DFT results

Crystal  Space group  Method  Result
monoclinic TlCu₃Se₂  C2/m, no. 12  r²SCAN  volume of the unit cell (24 atoms) 472.3 Å³
trigonal Cr₂AsTe₆  P3̄1m, no. 162  r2SCAN+rVV10  volume of the unit cell 239.3 Å³; number of atoms in the cell 9
tetragonal Pb₂CdTe₃  I4/mmm, no. 139  r²SCAN  volume of the unit cell (Z = 2) 393.5 Å³
monoclinic KCuPuTeS₂  P2₁/m, no. 11  r2SCAN+rVV10  volume of the unit cell (12 atoms) 316.2 Å³
tetragonal Cs₂SiH₅F  I4mm, no. 107  r²SCAN  volume of the unit cell 319.7 Å³; number of atoms in the cell 18
BeB2N2  R-3m  r²SCAN  volume of the unit cell (hexagonal axes, Z = 3) 91.65 Å³
hexagonal NiB₂O₄  P6₁22, no. 178  r2SCAN+U  volume of the unit cell 330.5 Å³; number of formula units Z 6
Ir4Sb4SeS3  R3  r²SCAN  volume of the unit cell (hexagonal axes, 36 atoms) 686.1 Å³